DFT results

When Sr3PtIn (C2/m) is calculated with r2SCAN, the cell volume (Z = 4) is 709.0 Å³. We ran optB86b-vdW on β-GeS2 (P21/c) and found that its cell volume is 1232 Å³ and its number of formula units Z is 16. We ran r2SCAN+rVV10 on TaSb (P4/nmm) and found that its cell volume is 82.24 Å³, its number of atoms in the cell is 4 and its volume per atom is 20.56 Å³. We ran r2SCAN on ZrCoGe3 (Pbcm) and found that its cell volume is 324.8 Å³ and its number of formula units Z is 4. We ran HSE06+D3(BJ) on Nb8TeS3 (I4mm) and found that its cell volume is 409.3 Å³ and its number of formula units Z is 2. When antiperovskite Mn3InN (Pm-3m) is calculated with MS2, the cell volume (Z = 1) is 63.89 Å³. We ran r2SCAN+rVV10 on Sr6IrAu (C2/m) and found that its cell volume (16 atoms) is 687.7 Å³ and its volume per atom is 42.98 Å³. We ran LAK on Bi2O2Te (I4/mmm) and found that its cell volume is 214.5 Å³ and its number of formula units Z is 2. When CoAs2 (P21/c) is calculated with PBEsol, the cell volume is 181.1 Å³ and the number of atoms in the cell is 12. We ran MACE-MPA-0 (machine-learned potential) on Ti6C5O (C2/m) and found that its cell volume is 243.3 Å³ and its number of atoms in the cell is 24. We ran rVV10 on BiInSb2Se6 (Cm) and found that its cell volume is 567.0 Å³ and its number of atoms in the cell is 20. We ran PBEsol on ZrMoRu2P2 (Pmn21) and found that its cell volume is 168.5 Å³ and its number of atoms in the cell is 12. We ran r2SCAN on Tb3InC (Pm-3m) and found that its cell volume is 120.4 Å³ and its number of atoms in the cell is 5. When TiZnGa (P-6m2) is calculated with MS2, the cell volume is 44.80 Å³, the number of formula units Z is 1 and the volume per atom is 14.93 Å³. We ran PET-OMat-S (machine-learned potential) on double perovskite Sr2FeCoO6 (Fm-3m) and found that its cell volume is 467.3 Å³ and its number of formula units Z is 4. When ScNbO4 (Pmn21) is calculated with PBEsol, the cell volume is 135.4 Å³ and the number of formula units Z is 2.